Simulation summary

DFT (r2SCAN) predicts that trigonal ZrBeN2 (#156) has a net moment per formula unit of 0.00 μB.

DFT-PBEsol predicts that trigonal Pt3Co4Mn3 (#156) (remark: doubtful: the run may have ended in a false, metastable or unconverged electronic or spin state; another spin order may be lower) has a net magnetic moment of 6.16 μB/formula unit.

DFT (r2SCAN) gives Cr2SiO5 (I41/amd) a total magnetic moment per formula unit of 0.00 μB.

HISS predicts that orthorhombic GaMn8Ge3 (#38) (remark: another spin order may be lower) has a total magnetic moment of 33.05 μB/formula unit.

DFT (r2SCAN) predicts that SrIn2WTe6 (P1) has a magnetic moment of 0.00 μB/formula unit.

r²SCAN+rVV10 predicts that tetragonal TcKF6 (#132) (remark: the magnetic order is undecided) has a net moment per formula unit of 0.00 μB.

r²SCAN+rVV10 gives Li3Ti4Ni4In3Sn (R3m) a total spin moment per formula unit of 0.00 μB.

DFT (r2SCAN) gives tetragonal Al6Co2Ce (#123) a net magnetic moment per formula unit of 0.41 μB.

DFT-PBEsol predicts that orthorhombic Mn3Pt3Hf2 (#47) (remark: another spin order may be lower) has a magnetic moment of 8.67 μB/formula unit.

BEEF-vdW predicts that trigonal Pd3Co5 (#156) (remark: another spin order may be lower) has a magnetic moment per formula unit of 9.65 μB.

DFT-PBEsol gives orthorhombic Co3B (#62) a magnetic moment of 3.38 μB/formula unit.

DFT (r2SCAN) gives tetragonal CsClO4 (#129) a net magnetic moment per formula unit of 0.00 μB.